r2SCAN+rVV10 gives K3Rb2O3 in Cm a saturation magnetic polarisation J_s of 0.051 T and a spin polarization at the Fermi level of -100 %. GGA-PBEsol predicts that Sr2RuZrO6 in P4/mmm has a V/N of 13.1 Å³/atom. r²SCAN predicts that InNi2Zr2 in P4_2/mnm has an average Bader charge of Zr of 1.49 e, an average Bader charge of Ni of -1.25 e and an average Bader charge of In of -0.48 e. r²SCAN gives the (110) facet of IrYCa in F-43m (16.6 Å thick layer) an average nearest-neighbour interatomic distance of 2.846 angstrom, an extent of the slab's atomic coordinates along the surface normal of 14.96 angstrom and a smallest interatomic separation of 2.665 angstrom.